DFT results

formula  symmetry  case  functional  remark  result
MgAg6Zn5  Cmmm  -  r²SCAN  -  λ_dip (reflectance) 530 nm; reflectance at the dip minimum 55 %
Cs2PtCl4  P4/mmm  -  r2SCAN+rVV10 and r2SCAN  -  position of the strongest infrared absorption band 306 cm^-1; IR intensity of the most intense mode 160 km/mol; infrared intensity sum 328 km/mol; largest ωLO among the polar modes 316 cm^-1
Li15MnPO7  P1  -  r²SCAN  -  B0 48 GPa
PbCu4(AsO4)3  P-1  -  r²SCAN  -  heat of formation -1.14 eV atom⁻¹
Y2PdTe  R3m  -  PET-OMat-S (machine-learned potential)  without LO-TO splitting  highest optical phonon frequency at Γ 172 cm^-1
LiAgRuCl6  P-31c  -  r²SCAN  -  distance to the convex hull 1 meV atom⁻¹; E_coh 3.08 eV atom⁻¹; ρ 3.62 g cm⁻³
Pd2HfIn  Fm-3m  -  r²SCAN  -  σ_abs/V for a small spherical nanoparticle in water at λ = 400–700 nm 20 μm²/μm³; σ_abs/V for a small spherical nanoparticle in water at λ = 700–1350 nm 6.2 μm²/μm³
MnCoIrSn  F-43m  -  r²SCAN  -  unscreened free-carrier plasma energy ħω_p 4.90 eV; first (lowest) plasmon energy 14.29 eV; total solar absorptance of an opaque surface 52 %; light transmittance τv of a 10 nm layer 27 %; average interband dielectric loss factor ε″ over the 800–2500 nm band 10
Ca6TiO8  Fm-3m  -  r²SCAN  without LO-TO splitting  highest optical phonon frequency at Γ 587 cm^-1
CuNbS3  Pnma  self-trapped electron  r²SCAN  no self-trapped carrier was found  polaron self-trapping energy 0.00 eV
BaTe  P6_3/mmc  O substituting for Te  r2SCAN+rVV10 with HSE06 band edges  -  PL FWHM (300 K, electron capture, initial charge +2) 0.45 eV
IrO2(100) (P4_2/mnm)/TiSi(001) (Pnma)  -  -  r2SCAN+rVV10  -  ideal work of separation (W_sep) 3.90 J m-2; d_min (film–substrate) 1.70 angstrom; CPD 2.31 eV